Calculated properties

Task: estimate the r²SCAN + spin-orbit coupling result for BaLaCuSeS2 (No. 63).
Answer: σ_a/τ (undoped, 900 K) 0.00086 ×10¹⁸ per Ω m s, undoped electrical conductivity over relaxation time along the b axis at 900 K 0.00033 ×10¹⁸ per Ω m s and undoped electrical conductivity over relaxation time along the c axis at 900 K 0.00035 ×10¹⁸ per Ω m s

Task: estimate the r²SCAN result for La3NiInS7 (No. 173).
Answer: average Bader charge of La 1.96 e, average Bader charge of Ni 0.83 e, average Bader charge of In 1.32 e and average Bader charge of S -1.15 e

Q: What does r²SCAN give for BaIrAgGa2 (No. 123)?
A: The interband part of Im ε(ω) at a photon energy of 3 eV is 18 and the interband part of Im ε(ω) at a photon energy of 5 eV is 7.8.

Task: estimate the HSE06 + spin-orbit coupling result for the HgCdSe (Hg fraction 0.5)/AlSb interface on InAs(110).
Answer: barrier height for holes going from Hg0.5Cd0.5Se to AlSb -0.767 eV, calculated band gap of Hg0.5Cd0.5Se 0.513 eV and calculated band gap of AlSb 1.362 eV

Task: estimate the r²SCAN+rVV10 and r²SCAN result for C2H3KN8O2 (No. 2).
Answer: electron–LO-phonon coupling constant α_e 5.09, electron polaron stabilization energy 239 meV, hole polaron coupling constant (Froehlich alpha) 7.33 and mean longitudinal optical phonon energy 45 meV

Q: What does r²SCAN give for Mg3PdAu4 (No. 123)?
A: The lightness in the CIE L*a*b* color space is 87, the redness (a*) is 3, the yellowness (b*) is 3 and the chroma C* is 4.

Task: estimate the r²SCAN result for the RbYbO2(10-14) surface (No. 166) (O-terminated, with RbYb beneath).
Answer: specific surface energy 0.56 J m⁻²

Task: estimate the r²SCAN result for Sc4NiZnGa2 (R-3m).
Answer: density of electronic states at ε_F 0.47 per eV per atom

Q: What does r²SCAN+rVV10 give for Mn2Se3S (No. 6)?
A: The average Bader charge of Mn is 1.20 e, the average Bader charge of Se is -0.55 e and the average Bader charge of S is -0.76 e.

Task: estimate the r²SCAN+rVV10 shifted to the HSE06 gap result for C26H24MnN6O2S2 (No. 2).
Answer: refractive index n at 38° from [010] (λ = 589 nm) 1.60, index of refraction at 589 nm for light polarized 49° from the c-axis 1.84 and n (λ = 589 nm, E at 26° to a) 1.98

Q: What does r²SCAN give for PdBe2 (P63/mmc)?
A: The shear modulus of elasticity is 70 GPa and the E is 186 GPa.

Task: estimate the r²SCAN+D3 result for GeAsTeSe glass (atomic ratio Ge:As:Te:Se = 21:9:47.6:22.4) (remark: a learned potential made the glass).
Answer: energy of formation per atom 0.002 eV per atom